DFT results

LAK predicts that Mn₆IrPtN₂ [P4/mmm, No. 123] (remark: another spin order may be lower) has a magnetic moment of 21.68 μB/formula unit. WC gives Ba₂LaRuO₆ [R3̄, No. 148] (remark: other calculations of this phase find no net moment) a magnetic moment of 3.0 μB/formula unit. DFT (PBE) gives Cu3NbS4 [P-42m] a magnetic moment of 0.00 μB/formula unit. r2SCAN meta-GGA predicts that Cu3MgV4O14 [P1] has a magnetic moment of 1.00 μB/formula unit. r2SCAN meta-GGA predicts that MnNi₄Ga₃ [R3̄m, No. 166] has a magnetic moment of 4.60 μB/formula unit. r2SCAN meta-GGA gives Cu3MnSe2S2 [C2] a magnetic moment of 2.01 μB/formula unit. DFT (PBEsol) predicts that NbCoPtAl [F4̄3m, No. 216] (remark: another spin order may be lower) has a magnetic moment of 1.37 μB/formula unit. r2SCAN meta-GGA predicts that Mn₂AsPO₈ [Pc, No. 7] (remark: another spin order may be lower) has a magnetic moment of 8.00 μB/formula unit. r2SCAN meta-GGA gives Fe₂IrGa [P4/mmm, No. 123] a magnetic moment of 6.10 μB/formula unit. r2SCAN meta-GGA gives BeSiB₂P₄ [I4̄, No. 82] a magnetic moment of 0.00 μB/formula unit. HSE06 hybrid DFT gives Lu₆IrO₁₂ [R3̄, No. 148] (remark: other calculations of this phase find no net moment) a magnetic moment of 3.00 μB/formula unit. r2SCAN meta-GGA predicts that Si₆B₁₅N₁₄ [P3̄, No. 147] has a magnetic moment of 0.00 μB/formula unit. r2SCAN meta-GGA gives Rb2MnH4 [I4/mmm] (remark: not the ground state; doubtful: it relaxed to a cell whose proportions differ from the given one's by over 8%) a magnetic moment of 5.00 μB/formula unit. r2SCAN meta-GGA gives RbAlTe₂ [C2/c, No. 15] a magnetic moment of 0.00 μB/formula unit. r2SCAN meta-GGA gives Cu₂Zn₂O₃ [Pc, No. 7] a magnetic moment of 0.00 μB/formula unit. r2SCAN meta-GGA gives Y4ZrSi [Cmcm] (remark: the magnetic order is undecided) a magnetic moment of 0.8 μB/formula unit. DFT (PBE) predicts that Fe₃Si [Pm3̄m, No. 221] has a magnetic moment of 6.25 μB/formula unit. vdW-DF gives CoPtO₃ [Cmmm, No. 65] a magnetic moment of 1.88 μB/formula unit. DFT (PBEsol) predicts that Y₃V₂N₆ [I4/mmm, No. 139] has a magnetic moment of 0.00 μB/formula unit. r²SCAN+rVV10 gives InCrBr₃ [C2/c, No. 15] a magnetic moment of 0.00 μB/formula unit. r²SCAN+rVV10 predicts that BiScTe₃ [P2/m, No. 10] has a magnetic moment of 0.00 μB/formula unit. DFT (PBEsol) predicts that Ti₆CO₂ [P3̄1m, No. 162] has a magnetic moment of 0.00 μB/formula unit. rev-vdW-DF2 gives Mo₂V₂STe₇ [P3m1, No. 156] (remark: another spin order may be lower) a magnetic moment of 1.51 μB/formula unit. r²SCAN+U predicts that BiNiO(AsO₄) [P1̄, No. 2] has a magnetic moment of 0.00 μB/formula unit.